{"compound": "gillespite-type CaCrSi4O10", "method": "r²SCAN+U", "heat capacity at 50 K and constant volume [J/(mol K)]": 40, "heat capacity at 100 K and constant volume [J/(mol K)]": 101, "heat capacity at 200 K and constant volume [J/(mol K)]": 197, "heat capacity at 298 K and constant volume [J/(mol K)]": 258, "heat capacity at 600 K and constant volume [J/(mol K)]": 342, "heat capacity at 1000 K and constant volume [J/(mol K)]": 376}
{"compound": "ZnInCrS4", "space_group": "Imma", "method": "r2SCAN", "heat capacity at 50 K and constant volume [J/(mol K)]": 32.9, "heat capacity at 100 K and constant volume [J/(mol K)]": 84.7, "heat capacity at 200 K and constant volume [J/(mol K)]": 139.3, "heat capacity at 298 K and constant volume [J/(mol K)]": 156.8, "heat capacity at 600 K and constant volume [J/(mol K)]": 170.1, "heat capacity at 1000 K and constant volume [J/(mol K)]": 172.9}
{"compound": "Ca11Fe2N10", "space_group": "Cm", "method": "r2SCAN", "heat capacity at 50 K and constant volume [J/(mol K)]": 69, "heat capacity at 100 K and constant volume [J/(mol K)]": 214, "heat capacity at 200 K and constant volume [J/(mol K)]": 391, "heat capacity at 298 K and constant volume [J/(mol K)]": 467, "heat capacity at 600 K and constant volume [J/(mol K)]": 540, "heat capacity at 1000 K and constant volume [J/(mol K)]": 561}
{"compound": "YVS3", "space_group": "Pnma", "method": "r2SCAN", "heat capacity at 50 K and constant volume [J/(mol K)]": 23.0, "heat capacity at 100 K and constant volume [J/(mol K)]": 62.5, "heat capacity at 200 K and constant volume [J/(mol K)]": 101.0, "heat capacity at 298 K and constant volume [J/(mol K)]": 113.0, "heat capacity at 600 K and constant volume [J/(mol K)]": 121.5, "heat capacity at 1000 K and constant volume [J/(mol K)]": 123.5}